At the r²SCAN+rVV10 level, Tl(0001) deposited on Al$_{2}$O$_{3}$(0001) (corundum structure) shows an interfacial separation of 2.46 Å.

According to r²SCAN+rVV10, 1L-TiS$_{3}$ contacted by IrTe$_{2}$ has an interfacial spacing of 3.258 Å and a contact work function of 5.165 eV.